DFT results

Ir6MgSc5 (Immm) by DFT-r2SCAN → wavelength (dip in reflectance) 410 nm, reflectance (dip in reflectance) 30 %
(100) rocksalt HgSe surface (Fm-3m), HgSe-terminated, with HgSe beneath by DFT-r2SCAN → work function 5.25 eV
Sn6AuCu3 (R-3m) by PET-OMat-S (machine-learned potential) (remark: without LO-TO splitting) → highest zone-center phonon frequency 173 cm-1
bismuth metasilicate (110) grown on Ga2AsP(112) [zincblende (110)] by r2SCAN+rVV10 → work of separation 1.22 J/m², shortest distance across 1.91 Å, interface dipole -1.91 eV
CePbKBr6 (P-31c) by r2SCAN+U shifted to the HSE06 gap → refractive index at long wavelengths 1.70, electronic permittivity 2.90, refractive index at 589 nm 1.73, birefringence at long wavelengths 0.034, birefringence at 589 nm 0.037, Abbe number 41
HoKRb2F6 (Fm-3m) by DFT-HSE06 (remark: 4f levels left out) → calculated band gap 8.25 eV
AlGa3Cu2 (P-4m2) by DFT-r2SCAN → states at the Fermi level per eV per atom of its element (Cu 3d) 0.080, states at the Fermi level per eV per atom of its element (Ga 4s) 0.077, states at the Fermi level per eV per atom of its element (Ga 4p) 0.30, states at the Fermi level per eV per atom of its element (Al 3p) 0.25
Ir5Mn (P2/m) by DFT-PBEsol → phonon-limited resistivity at 300 K 13.0 μΩ cm
AlCuCa2O5 (Ima2) by DFT-r2SCAN → states at the Fermi level per eV per atom of its element (Ca 3d) 0.001, states at the Fermi level per eV per atom of its element (Cu 3d) 0.13, states at the Fermi level per eV per atom of its element (Al 3p) 0.004, states at the Fermi level per eV per atom of its element (O 2p) 0.027
MgAgAs-type SnAuEr by DFT-HSE06 → undoped conductivity over relaxation time (300 K) 0.12 ×10¹⁸ per Ω m s, undoped conductivity over relaxation time (600 K) 2.0 ×10¹⁸ per Ω m s, undoped conductivity over relaxation time (900 K) 6.3 ×10¹⁸ per Ω m s
ZnZr3 (Pm-3n), spin-orbit: if heavy by r2SCAN with the coupling to phonons → Sommerfeld coefficient γ in r2SCAN, with any correction for spin-orbit coupling 19.55 mJ/(mol K²)
PbHf3O7 (P21/m) by DFT-r2SCAN → formation energy -3.40 eV/atom
(10-10) Sn6AuNi surface (R-3), 5.5 Å thick film by DFT-r2SCAN → calculated band gap 0.00 eV
RhCeAs (Pnma) by r2SCAN+rVV10 → formation energy -1.24 eV/atom
Ag2Sr8N (C2/m) by r2SCAN+rVV10 (remark: metallic, and in good metals electrons carry most of the heat) → bulk over shear modulus 2.19, longitudinal sound speed 2.92 km/s, transverse sound speed 1.55 km/s, mean sound speed 1.74 km/s, Debye temperature 151 K, minimum lattice thermal conductivity 0.29 W/(m K)
AlIn3N4 (Cm) by DFT-HSE06 → formation energy -0.26 eV/atom